r2SCAN run on Al₂Ga₅Sb₇ [I4̄m2, no. 119] finished: formation energy = -0.2 eV/atom
r2SCAN+rVV10 run on cubic silver(100)/hexagonal cadmium sulfide (101̄0) stack (remark: this method failed a lab check: work of separation) finished: work of separation = 0.961 J/m²
r2SCAN run on Pt₆NiMo [C2/m, no. 12] finished: site moments (Mo) = 0.04 μB, site moments (Ni) = 1.01 μB
r2SCAN run on Ag₂B₂Se₃S [C2, no. 5] finished: vibrational free energy (50 K) = 45 meV/atom, vibrational free energy (100 K) = 41 meV/atom, vibrational free energy (200 K) = 22 meV/atom, vibrational free energy (298 K) = -5 meV/atom, vibrational free energy (600 K) = -130 meV/atom, vibrational free energy (1000 K) = -352 meV/atom
r2SCAN+rVV10 run on Sr₃As₈Te₃ [P2₁/m, no. 11] finished: bulk modulus = 33 GPa
r2SCAN run on Pd4CuAl5 [P4/mmm] finished: plasma frequency = 6.78 eV, rms Fermi velocity = 9.82 ×10⁵ m/s, resistivity times mean free path = 10.7 ×10⁻¹⁶ Ω m², lowest plasma frequency = 5.63 eV, highest plasma frequency = 7.28 eV, resistivity times mean free path along best axis = 9.38 ×10⁻¹⁶ Ω m²
HSE06 run on KEu(SO4)2 [P-3m1] finished: theoretical band gap = 2.8 eV
PBEsol+DMFT at 600 K with a fixed double counting run on NbMn₂Si [Fm3̄m, no. 225], double counting: fixed, bands: pbesol, kelvin: 600 finished: magnetic ions' share of the states at the poorer edge of the gap by DMFT, taken as 0 if there is no gap or a wide band sets it = 0.00 %
HSE06 run on GaO [Imm2, no. 44] finished: theoretical band gap = 2.9 eV
HSE06 run on Th₂BaNa₂N₄ [R3̄m, no. 166] finished: theoretical least direct gap = 1.62 eV, theoretical band gap with spin-orbit coupling = 1.32 eV
rVV10 run on C₁₇H₂₂O₅S [P1, no. 1], under 3 GPa finished: longest distance from S to its first shell of neighbours = 1.844 Å, change in volume = -12.19 %
HSE06 run on Hf₆CN₅ [Cmmm, no. 65], (010) surface, 13.6-Å-thick slab finished: theoretical band gap = 0.0 eV
r2SCAN run on Ga₅Ir₆Mn [Immm, no. 71] finished: states at the Fermi level per eV per atom of its element (Mn 3d) = 0.15, states at the Fermi level per eV per atom of its element (Ir 5d) = 0.22, states at the Fermi level per eV per atom of its element (Ga 4s) = 0.009, states at the Fermi level per eV per atom of its element (Ga 4p) = 0.052
r2SCAN+U run on WCrCa₂O₆ [P1̄, no. 2] (remark: has imaginary modes; without LO-TO splitting) finished: highest zone-center phonon frequency = 845 cm-1
PBEsol run on SrZn2Ge2 [P4/nmm], (100) surface, 4.3 Å film finished: work function = 3.8 eV
r2SCAN+rVV10 run on cubic potassium chloride (100)/hexagonal cadmium selenide (101̄0) stack finished: work of separation = 0.254 J/m², shortest distance across = 2.68 Å, interface dipole = -1.23 eV
r2SCAN shifted to the HSE06 gap run on Cu₃NaO₂ [Ibam, no. 72] finished: refractive index at 589 nm (along a) = 2.45, refractive index at 589 nm (along b) = 2.51, refractive index at 589 nm (along c) = 2.70
r2SCAN run on SnY₄PTe₂ [Imma, no. 74] finished: elastic Debye temperature = 298.5 K
HSE06+D3(BJ) run on NbMo₃Se₈ [P6̄m2, no. 187] (remark: doubtful: it includes the strain energy of another functional's geometry) finished: formation energy = -0.8 eV/atom
r2SCAN shifted to the HSE06 gap+SOC run on La5AgTe8 [I-4] finished: refractive index at long wavelengths = 3.27, electronic permittivity = 10.7, refractive index at 589 nm = 4.18, birefringence at long wavelengths = 0.043, birefringence at 589 nm = 0.209, onset of direct absorption at 1 per μm = 1.62 eV
r2SCAN run on InAu₂La₂ [P4/mbm, no. 127] finished: interband ε2 (0.5 eV) = 64, interband ε2 (0.75 eV) = 43, interband ε2 (1 eV) = 38, interband ε2 (1.25 eV) = 28, interband ε2 (1.5 eV) = 20, interband ε2 (2 eV) = 16
r2SCAN shifted to the HSE06 gap run on WBa₃O₅Cl₂ [Cmcm, no. 63] finished: onset of direct absorption at 1 per μm = 5.65 eV, theoretical onset above band gap = 0.51 eV, onset of direct absorption at 10 per μm = 5.75 eV, direct absorption at 589 nm = 0.00 per μm, efficiency of an ideal solar cell 0.5 μm thick by direct absorption = 0.0 %
PET-MAD-S 1.6 (machine-learned potential) run on GaHgAg₂F₆ [C2/m, no. 12] finished: formation energy = -1.9 eV/atom
r2SCAN+rVV10 run on Hg₃Rb₂Te₂ [C2/m, no. 12] finished: volume = 33 Å³/atom